DFT results

MnTiSb2 (space group P-3m1), spins up-up-down | BLYP+SOC | density of states within about 0.4 eV of the Fermi energy: 0.944 states/eV per atom | largest local magnetic moment (spin contribution): 2.825 Bohr magnetons | max. abs. orbital moment on a single atom: 0.047 Bohr magnetons | E − E(FM start): 61.45 meV per Mn atom
PrErH2Cl4 (space group P-6m2, No. 187), Cl monovacancy, Wyck. 2h, x/a = 1/3, y/b = 2/3, z/c = 0.37 | r²SCAN+rVV10 with HSE06 band edges (remark: further charges may be stable; 4f levels left out) | (+/0) defect level above the top of the valence band: 3.32 eV | (+/0) defect level below the bottom of the conduction band: 1.68 eV | (0/−) defect level above the top of the valence band: 4.66 eV | (0/−) defect level below the bottom of the conduction band: 0.34 eV
Hf2PdZn (space group Fm-3m, No. 225) | PET-MAD-S 1.6 (machine-learned potential) | ΔEf: -0.3 eV atom⁻¹
Ca3Cu3(AsO4)4 (space group C2, No. 5) | DFT (r2SCAN) | E_above_hull: 29 meV/atom | cohesive energy: 4.66 eV atom⁻¹ | crystallographic density Dx: 4.10 g/cm3